We ran DFT (PBE) on InKPo<sub>2</sub> in I4/mcm and found that its unit cell volume (16 atoms) is 616.3 Å³ and its volume per atom is 38.52 Å³. We ran DFT (PBEsol) on CdMg<sub>2</sub>S<sub>4</sub>Zn in P-42m and found that its unit cell volume (8 atoms) is 177.6 Å³ and its volume per atom is 22.21 Å³. We ran vdW-DF3-opt2 on CsORb in R-3m and found that its unit cell volume (hexagonal axes) is 543.4 Å³, its number of atoms in the cell is 18 and its volume per atom is 30.19 Å³. When dimagnesium tricarbide in C2/m is calculated with r2SCAN meta-GGA, the unit cell volume is 108.4 Å³ and the number of formula units Z is 2. When CHfNW in P4/mmm is calculated with MS2, the unit cell volume is 43.92 Å³ and the number of formula units Z is 1. When As<sub>4</sub>CaCu<sub>4</sub>MgSr<sub>2</sub> in C2/m is calculated with DFT (PBEsol), the unit cell volume (24 atoms) is 472.1 Å³. When chromic fluoride in R-3c is calculated with r2SCAN0, the unit cell volume (hexagonal axes) is 283.9 Å³ and the number of atoms in the cell is 24. When RbCH<sub>4</sub>(HF<sub>2</sub>) in Imm2 is calculated with r2SCAN+D3, the unit cell volume is 205.4 Å³ and the number of formula units Z is 2. When Se<sub>3</sub>Te in P4/mmm is calculated with MACE-MPA-0 (machine-learned potential), the unit cell volume (4 atoms) is 102.3 Å³ and the volume per atom is 25.59 Å³. We ran PET-OMAD-S (machine-learned potential) on C<sub>3</sub>Si<sub>2</sub>W in P3m1 and found that its unit cell volume is 66.66 Å³ and its number of atoms in the cell is 6. When Al<sub>3</sub>InO<sub>8</sub>Zn<sub>2</sub> in R-3m is calculated with DFT (PBEsol), the unit cell volume (hexagonal axes) is 431.6 Å³ and the number of formula units Z is 3. We ran r2SCAN meta-GGA on YN in P63/mmc and found that its unit cell volume (Z = 2) is 58.16 Å³.